First-principles data

HgPb3STe3 (R3m)
functional: HISS
unit cell volume (hexagonal axes, 24 atoms): 968.3 Å³

Ta4FeCo (I422)
functional: optB88-vdW
unit cell volume (12 atoms): 186.7 Å³
volume per atom: 15.55 Å³

MgGa2SiAs4 (I-42m)
functional: r2SCAN+D3(BJ)-ATM
unit cell volume (Z = 2): 365.5 Å³

Ag4TaNb3O12 (Im-3m)
functional: r2SCAN
unit cell volume: 496.9 Å³
number of formula units Z: 2

Ho3Al2 intermetallic (P42/mnm, No. 136)
functional: PBE
unit cell volume (Z = 4): 507.4 Å³

ZnGeH6 (Imma, No. 74)
functional: PBE
unit cell volume (32 atoms): 409.9 Å³
volume per atom: 12.81 Å³

BaCaGa (P4/nmm)
functional: vdW-DF3-opt2
unit cell volume (6 atoms): 205.0 Å³

CrNi6Bi intermetallic (P4/mmm, No. 123)
functional: r2SCAN
unit cell volume: 99.40 Å³
number of atoms in the cell: 8
volume per atom: 12.42 Å³

TiNbCN (P4/mmm, No. 123)
functional: r2SCAN+D3(BJ)
unit cell volume (4 atoms): 41.30 Å³

calcium gallium phosphide (CaGa2P2) (P63/mmc, No. 194)
functional: r2SCAN
unit cell volume: 209.4 Å³
number of formula units Z: 2

BaPb intermetallic (Cmcm, No. 63)
functional: PBEsol
unit cell volume: 322.3 Å³
number of formula units Z: 4

silver gold telluride (AgAuTe) (Fddd, No. 70)
functional: PET-OMAD-S (machine-learned potential)
unit cell volume (48 atoms): 1228 Å³
volume per atom: 25.58 Å³